DFT results

HfNb$_{5}$ [Cmmm], at 7.5 gigapascals | MACE-MPA-0 (machine-learned potential) | minimum optical phonon frequency ω$_{min}$ at the Γ point (imaginary modes negative): 83.19 cm-1
Zr$_{2}$TiSnS$_{2}$Se$_{6}$ [P1] | rVV10 | mean nearest-neighbour (NN) distance of titanium for a coordination number of 6: 2.588 Å
Y$_{4}$IrSi$_{3}$ [Pmm2] | r²SCAN | Y 4d partial density of states at the Fermi level per eV per Y atom: 0.72 | Ir 5d partial density of states at the Fermi level per eV per Ir atom: 0.50 | Si 3p partial density of states at the Fermi level per eV per Si atom: 0.26
HfWSi [Pnma] | r²SCAN | N(E) within ~0.4 eV of E$_{F}$: 0.373 states/eV per atom
Ca$_{4}$RhBi [C2/c] | r²SCAN | maximum ρλ over the transport axes: 78.4 ×10⁻¹⁶ Ω m² | spin polarization of the current: 25 %
MgAl$_{2}$Te$_{4}$ [I$\bar{4}$], for T = 600 K | r2SCAN+rVV10 | lattice thermal conductivity: 2.4 W/mK | lattice thermal conductivity without isotope scattering: 2.4 W/mK | lattice thermal conductivity at a grain size of 100 nm: 1.7 W/mK | lattice thermal diffusivity: 1.9 mm²/s | isochoric heat capacity Cv: 1.26 MJ/(m³ K) | anharmonic phonon line width in % of frequency (heat-capacity-weighted average): 2.0
Mg4Pd3Ag [R-3m] | r²SCAN | K$_{0}$: 94 GPa
zinc blende GaP, phosphorus-site vacancy adjacent to a substitutional nitrogen impurity at the phosphorus site (V$_{\mathrm{P}}$–N$_{\mathrm{P}}$) | HSE (remark: N_P–v_P can rearrange into a lower defect; v_P can rearrange into a lower defect) | pair binding energy (positive = bound) for E$_{F}$ at the VBM: 0.17 eV | pair binding energy (positive = bound) for E$_{F}$ at midgap: 0.14 eV | pair binding energy (positive = bound) for neutral pair from neutral constituents: 0.24 eV